DFT results

HSE06 hybrid DFT predicts that As on Ge's site next to P on Ge's site in diamond-cubic Ge (Fd-3m) has a net spin moment (charge +2) of 0 μB, a net spin moment (charge +1) of 1 μB and a net spin moment (charge 0) of 0 μB. HSE06 hybrid DFT gives Zn on Al's site next to a vacancy of Al in α-Al2O3 (R-3c) (remark: Zn_Al–v_Al(0) can rearrange into a lower defect; Zn_Al–v_Al can rearrange into a lower defect; another spin is within 0.1 eV) a net spin moment (charge 0) of 4 μB. HSE06 hybrid DFT gives the Si_Ga-Zn_Ga associate in GaAs a net spin moment (charge 0) of 0 μB. HSE06 hybrid DFT predicts that the Si_Hf-v_O associate in polar orthorhombic HfO2 (Pca2_1, orthorhombic) has a net spin moment (charge -4) of 0 μB. HSE06 hybrid DFT predicts that the C_N-Zn_Al associate in AlN has a net spin moment (charge -1) of 1 μB and a net spin moment (charge -2) of 0 μB. HSE06 hybrid DFT predicts that C on B's site next to O on N's site in BN (F-43m) has a net spin moment (charge +2) of 0 μB, a net spin moment (charge +1) of 1 μB, a net spin moment (charge 0) of 0 μB and a net spin moment (charge -1) of 1 μB. HSE06 hybrid DFT predicts that the Ga_Zn-Sn_Ga associate in monoclinic ZnGaInO4 (P2/m, monoclinic) (an ordered alloy) has a net spin moment (charge +2) of 0 μB. HSE06 hybrid DFT predicts that the Mn_Ga-P_N associate in GaN has a net spin moment (charge +2) of 2 μB, a net spin moment (charge +1) of 3 μB, a net spin moment (charge 0) of 4 μB and a net spin moment (charge -1) of 5 μB.